Compound & Symmetry & Method & Result \\
\hline
PbCd₄Te₂Se₃ & Cm, No. 8 & PET-MAD-S 1.6+D3(BJ) (machine-learned potential) & cell volume V (20 atoms) 636.9 Å³ \\
LaPd₆Bi & P4/mmm, No. 123 & r2SCAN meta-GGA & cell volume V 143.2 Å³; number of formula units Z 1 \\
SiGe & Fm3̄m, No. 225 & DFT (PBE) & cell volume V 144.2 Å³; number of formula units Z 4 \\
CsScW₂O₈ & P3̄m1, No. 164 & r2SCAN meta-GGA & cell volume V 240.4 Å³; number of formula units Z 1 \\
Nb₄MoNi & P4/mmm, No. 123 & HSE06 hybrid DFT & cell volume V (6 atoms) 97.07 Å³ \\
SrTiO₃ & R3̄, No. 148 & r²SCAN+D3(BJ) & cell volume V (hexagonal axes) 392.2 Å³; number of formula units Z 6 \\
Dy3Cr3B & Fdd2 & DFT (PBE) & cell volume V (112 atoms) 2098 Å³ \\
D022 NbPd3 & I4/mmm & r2SCAN meta-GGA & cell volume V (8 atoms) 122.1 Å³; volume per atom 15.27 Å³ \\
In₃GaP₃Sb & Amm2, No. 38 & r²SCAN+SOC & cell volume V (16 atoms) 423.0 Å³; volume per atom 26.44 Å³ \\
SiPtO₄ & I4₁md, No. 109 & r2SCAN meta-GGA & cell volume V 224.6 Å³; number of formula units Z 4 \\
MgPb3Se2Te2 & R3m & GFN1-xTB (tight binding) & cell volume V (hexagonal axes, 24 atoms) 628.8 Å³ \\
Zn4SiGeSe8 & I-4 & HSE06 hybrid DFT & cell volume V 666.7 Å³; number of formula units Z 2 \\
stannite-type Cu₂MgSnS₄ & - & r2SCAN meta-GGA & cell volume V 329.1 Å³; number of formula units Z 2 \\
Ta₄Nb₃V & P4/mmm, No. 123 & r2SCAN meta-GGA & cell volume V 139.7 Å³; number of atoms in the cell 8; volume per atom 17.47 Å³ \\
CsAuO & Cmcm, No. 63 & RPBE+D3 & cell volume V 413.9 Å³; number of atoms in the cell 12 \\
ZrAgZn₂ & F4̄3m, No. 216 & r2SCAN meta-GGA & cell volume V (Z = 4) 269.2 Å³; volume per atom 16.83 Å³ \\
ZnNiMnO₄ & Imma, No. 74 & r²SCAN+U & cell volume V (28 atoms) 284.5 Å³ \\
SrAuAl & Pnma, No. 62 & r2SCAN meta-GGA & cell volume V 282.9 Å³; number of formula units Z 4 \\
SrCaHf₂O₄F₄ & Pm, No. 6 & DFT (PBE) & cell volume V 156.4 Å³; number of formula units Z 1 \\
MgIn₂Te & P4/mmm, No. 123 & r²SCAN+rVV10 & cell volume V 321.8 Å³; number of formula units Z 3; volume per atom 26.82 Å³ \\
Na₂ZrCl₆ & R3̄, No. 148 & r²SCAN+rVV10 & cell volume V (hexagonal axes) 689.0 Å³; number of formula units Z 3 \\
Na₂AgPdBr₆ & P1, No. 1 & r²SCAN+rVV10 & cell volume V 264.3 Å³; number of formula units Z 1 \\
orthorhombic Y₂TiO₅ & - & HSE06 hybrid DFT & cell volume V (32 atoms) 426.2 Å³; volume per atom 13.32 Å³ \\
ZrW₂B₂ & I4/mmm, No. 139 & r2SCAN meta-GGA & cell volume V 131.3 Å³; number of formula units Z 2 \\
CsRb₃Ir₂Cl₂Br₁₀ & Pmm2, No. 25 & PET-OMat-S (machine-learned potential) & cell volume V 611.8 Å³; number of formula units Z 1 \\
SrCaGa₄I₈ & I4̄, No. 82 & r2SCAN meta-GGA & cell volume V 1042 Å³; number of formula units Z 2 \\
NaLiClI & R3m, No. 160 & DFT (PBE) & cell volume V (hexagonal axes) 306.0 Å³; number of formula units Z 3 \\
KAsF₆ & R3̄, No. 148 & r2SCAN meta-GGA & cell volume V (hexagonal axes, Z = 3) 331.3 Å³; volume per atom 13.80 Å³ \\
C₂Si₃ & Cm, No. 8 & AM05 & cell volume V 234.5 Å³; number of formula units Z 4 \\
LuIn₂GaN₄ & P3m1, No. 156 & LAK & cell volume V 123.1 Å³; number of atoms in the cell 8 \\
Ti₂RuB₂ & P4/mbm, No. 127 & DFT (PBEsol) & cell volume V (Z = 2) 106.9 Å³; volume per atom 10.69 Å³ \\
Pd3PtAu2Zn2 & I4mm & DFT (PBEsol) & cell volume V (Z = 2) 236.3 Å³; volume per atom 14.77 Å³ \\